Simulation summary

YFeSn3 (Amm2); DFT-r2SCAN; plasma frequency ω_p: 3.50 eV; root-mean-square Fermi velocity: 5.22 ×10⁵ m/s; interconnect figure of merit ρλ: 22.1 ×10⁻¹⁶ Ω m²; ħω_p,min: 2.90 eV; ω_p,max: 4.38 eV; figure of merit ρλ along the optimal transport axis: 13.7 ×10⁻¹⁶ Ω m²